Computed values

| formula | space group | theory | cell volume (Z = 2) [Å³] | volume per atom [Å³] |
|---|---|---|---|---|
| WSb2 | Pnnm | LDA | 134.4 | 22.41 |